Calculated properties

* LaCoZn2 (Cmcm): DFT (r2SCAN) energy above hull 91 meV/atom, cohesive energy 3.11 eV/atom, states at Fermi level 0.46 per eV per atom, unenhanced Sommerfeld coefficient 4.36 mJ/(mol K²), density 7.35 g/cm³
* Mo2N3 (Cm): DFT (r2SCAN) energy above hull 24 meV/atom, cohesive energy 5.63 eV/atom, states at Fermi level 0.04 per eV per atom, unenhanced Sommerfeld coefficient 0.40 mJ/(mol K²), density 7.19 g/cm³
* ZrFeSi (P4/nmm): DFT (r2SCAN) energy above hull 5 meV/atom, cohesive energy 5.71 eV/atom, states at Fermi level 0.47 per eV per atom, unenhanced Sommerfeld coefficient 3.30 mJ/(mol K²), density 6.20 g/cm³
* La2Ag4Zn3In (P-4m2): DFT (r2SCAN) energy above hull 62 meV/atom, cohesive energy 2.90 eV/atom, states at Fermi level 0.68 per eV per atom, unenhanced Sommerfeld coefficient 16.1 mJ/(mol K²), density 7.77 g/cm³